Calculated properties

DFT (PBEsol) run on (11-20) ZrYPSe surface [#160], 5.7 Å film finished: computed energy band gap = 0.00 eV
DFT (r2SCAN) run on Pt5AgSi [P4/mmm] finished: percentage change in lattice constant a for a volume change of 1% = 0.30, relative change in cell parameter c (%) for a relative volume change of 1% = 0.40
r²SCAN+rVV10 run on C18H8F2S2 [#14] finished: electron effective mass along b = 2.7 mₑ, effective mass of electrons at an angle of 16° to [101] = 4.3 mₑ, m_e* at 34° from a = 25 mₑ
DFT (r2SCAN) run on Bi2Pd9Hf [#123] finished: DOS at the Fermi level (SOC included) = 0.52 per eV per atom
DFT (r2SCAN) run on Yb2SiS4 [#11] finished: E_hull = 62 meV per atom, energy of cohesion = 4.60 eV atom⁻¹, ρ = 5.52 g cm⁻³, E_form (SOC) = -1.643 eV atom⁻¹
DFT (r2SCAN) run on Cd3Th [#194] finished: shear modulus of elasticity = 20.3 GPa, modulus of elasticity in tension = 55.7 GPa, Poisson coefficient = 0.37, ρ = 9.51 g cm⁻³, incompressibility K = 73.3 GPa, universal anisotropy factor A_U = 1.0
DFT (r2SCAN) run on 2H-moly disulfide [#194], Cl(S)-Se(S) associate (remark: Cl_S–Se_S(0) has its parts in two layers) finished: E(+/0) - E_VBM = 0.70 eV
DFT (r2SCAN) run on K2HF [#166], neutral V(H) defect, 52-atom cell finished: mean radial shift ⟨Δr⟩ of the defect's first neighbours (negative if inward) = 0.075 Å, largest displacement of a host atom = 0.076 Å
DFT (r2SCAN) run on Bi2(SO4)3 [C2/c], neutral S vacancy, site 8f at 0.19 0.41 0.69, S-rich finished: unrelaxed defect formation energy = 14.53 eV, ΔM_tot = 2 Bohr magnetons
r²SCAN with HSE06 band edges run on Sn2ZnBeAs4 [#82], Li(Zn) defect finished: acceptor ionization energy (0/-) = 0.03 eV, E_CBM - E(0/-) = 1.12 eV
r²SCAN+rVV10 and r²SCAN run on selenium disulphide [#5] finished: elastic constant C11 = 15.2 GPa, elastic constant C12 = 7.7 GPa, elastic constant C13 = 13.8 GPa, elastic constant C22 = 17.1 GPa, elastic constant C23 = 17.0 GPa, elastic constant C33 = 108 GPa
r²SCAN+rVV10 run on BiCs3O4 [#44] finished: electron mass parallel to the c-axis = 0.51 mₑ, electron effective mass along b = 0.65 mₑ, electron effective mass along [100] = 0.71 mₑ
DFT (r2SCAN) run on FePd6Bi [Fm-3m] finished: ΔH_f = -0.16 eV atom⁻¹
r²SCAN+rVV10 run on Sn3AgPt2Zr2Tm [#156] finished: ρ = 10.04 g cm⁻³, energy relative to the most stable decomposition products = 39 meV per atom
r²SCAN+rVV10 run on cubic Laves phase NdPt2 (110)/orthorhombic KNbO3 (010) (remark: this method failed a lab check: work of separation) finished: work of separation per unit area = 1.53 J/m²
BEEF-vdW run on PdNi2Cr [#123] finished: electronic density of states near the Fermi level (within about 0.4 eV) = 1.372 states/eV per atom, electron spin polarization in an energy window around E_F = 64.47 %, max. atomic spin moment m_s = 2.662 Bohr magnetons